| Crystal | Space group | Method | Result |
|---|---|---|---|
| ZrO<sub>2</sub> | No. 215 | r²SCAN | conventional cell volume (12 atoms) 133.8 Å³ |
| GdTmIn | P63/mmc | r²SCAN | volume of the unit cell (6 atoms) 172.0 Å³ |
| W2B | I4/mcm | r²SCAN | volume of the conventional unit cell (Z = 4) 147.0 Å³ |
| Li<sub>3</sub>AgH<sub>4</sub>F<sub>8</sub> | No. 166 | PBEsol | cell volume (hexagonal axes) 474.5 Å³; number of atoms in the cell 48 |
| In<sub>2</sub>AlAs<sub>3</sub> | No. 21 | PBEsol | conventional cell volume 628.8 Å³; number of atoms in the cell 24 |
| CeYCl<sub>3</sub> | No. 12 | r²SCAN+U | unit cell volume (Z = 4) 568.6 Å³ |
| Sc<sub>2</sub>Co<sub>3</sub>Sb<sub>2</sub> | No. 160 | PBE | conventional cell volume (hexagonal axes) 345.4 Å³; number of atoms in the cell 21 |
| Nb4C3Hf | P63/mmc | PET-OMat-S (machine-learned potential) | unit cell volume 222.7 Å³; number of formula units Z 2 |